Calculated properties

Calculations on monoclinic ordered Cs0.5Rb0.5InI2 (#5) with r²SCAN yield a mean distance from Cs to its 6 nearest neighbours of 3.767 Å and a mean distance from Rb to its 6 nearest neighbours of 3.735 Å.